Within HSE06+SOC, electrons in Sr3La4O9 (space group Cc) is found to have an absolute Seebeck coefficient S(T = 600 K) at doping level N = 1e+18 cm⁻³ of -669 μV/K, an absolute Seebeck coefficient S(T = 600 K) at doping level N = 1e+19 cm⁻³ of -471 μV/K, an absolute Seebeck coefficient S(T = 600 K) at doping level N = 1e+20 cm⁻³ of -276 μV/K and an absolute Seebeck coefficient S(T = 600 K) at doping level N = 1e+21 cm⁻³ of -106 μV/K. Within HSE06+SOC, electrons in ZrRh3B (space group Pm-3m) is found to have an absolute Seebeck coefficient S(T = 600 K) at doping level N = 1e+18 cm⁻³ of -12 μV/K, an absolute Seebeck coefficient S(T = 600 K) at doping level N = 1e+19 cm⁻³ of -14 μV/K, an absolute Seebeck coefficient S(T = 600 K) at doping level N = 1e+20 cm⁻³ of -29 μV/K and an absolute Seebeck coefficient S(T = 600 K) at doping level N = 1e+21 cm⁻³ of -35 μV/K. Within HSE06+SOC, electrons in Cs2ZrSe3 (space group Cmcm) is found to have an absolute Seebeck coefficient S(T = 600 K) at doping level N = 1e+18 cm⁻³ of -641 μV/K, an absolute Seebeck coefficient S(T = 600 K) at doping level N = 1e+19 cm⁻³ of -443 μV/K, an absolute Seebeck coefficient S(T = 600 K) at doping level N = 1e+20 cm⁻³ of -247 μV/K and an absolute Seebeck coefficient S(T = 600 K) at doping level N = 1e+21 cm⁻³ of -46 μV/K. Within r²SCAN+SOC, holes in RhSbS (space group P2_13) (remark: The undoped crystal's own electrons and holes change the coefficient by 10 μV/K or more up to 10¹⁸ per cm³ at 900 K, and the second set's often at heavier doping and lower temperature too. Those values hang on the gap, and on giving electrons and holes the same relaxation time. r2SCAN usually makes a gap too narrow. HSE06 gives these bands a gap of 1.43 eV) is found to have an absolute Seebeck coefficient S(T = 600 K) at doping level N = 1e+18 cm⁻³ of 659 μV/K, an absolute Seebeck coefficient S(T = 600 K) at doping level N = 1e+19 cm⁻³ of 461 μV/K, an absolute Seebeck coefficient S(T = 600 K) at doping level N = 1e+20 cm⁻³ of 270 μV/K and an absolute Seebeck coefficient S(T = 600 K) at doping level N = 1e+21 cm⁻³ of 111 μV/K. Electrons in sodium silicide (space group C2/c) was studied in HSE06+SOC, where its absolute Seebeck coefficient S(T = 600 K) at doping level N = 1e+18 cm⁻³ equals -635 μV/K, its absolute Seebeck coefficient S(T = 600 K) at doping level N = 1e+19 cm⁻³ equals -438 μV/K, its absolute Seebeck coefficient S(T = 600 K) at doping level N = 1e+20 cm⁻³ equals -250 μV/K and its absolute Seebeck coefficient S(T = 600 K) at doping level N = 1e+21 cm⁻³ equals -100 μV/K. Holes in HgZnSe2 (space group Pna2_1) was studied in r²SCAN+SOC (remark: The undoped crystal's own electrons and holes change the coefficient by 10 μV/K or more up to 10¹⁸ per cm³ at 600 K and up to 10¹⁹ at 900 K, and the second set's often at heavier doping and lower temperature too. Those values, of which some even have their sign reversed, hang on the gap, and on giving electrons and holes the same relaxation time. r2SCAN usually makes a gap too narrow. HSE06 gives these bands a gap of 0.97 eV), where its absolute Seebeck coefficient S(T = 600 K) at doping level N = 1e+18 cm⁻³ equals 456 μV/K, its absolute Seebeck coefficient S(T = 600 K) at doping level N = 1e+19 cm⁻³ equals 392 μV/K, its absolute Seebeck coefficient S(T = 600 K) at doping level N = 1e+20 cm⁻³ equals 210 μV/K and its absolute Seebeck coefficient S(T = 600 K) at doping level N = 1e+21 cm⁻³ equals 83 μV/K. Within HSE06+SOC, holes in K2PtC2 (space group P-3m1) is found to have an absolute Seebeck coefficient S(T = 600 K) at doping level N = 1e+18 cm⁻³ of 730 μV/K, an absolute Seebeck coefficient S(T = 600 K) at doping level N = 1e+19 cm⁻³ of 531 μV/K, an absolute Seebeck coefficient S(T = 600 K) at doping level N = 1e+20 cm⁻³ of 332 μV/K and an absolute Seebeck coefficient S(T = 600 K) at doping level N = 1e+21 cm⁻³ of 124 μV/K. Holes in Y4Te3Se4 (space group C2/m) was studied in HSE06+SOC, where its absolute Seebeck coefficient S(T = 600 K) at doping level N = 1e+18 cm⁻³ equals 692 μV/K, its absolute Seebeck coefficient S(T = 600 K) at doping level N = 1e+19 cm⁻³ equals 494 μV/K, its absolute Seebeck coefficient S(T = 600 K) at doping level N = 1e+20 cm⁻³ equals 299 μV/K and its absolute Seebeck coefficient S(T = 600 K) at doping level N = 1e+21 cm⁻³ equals 117 μV/K.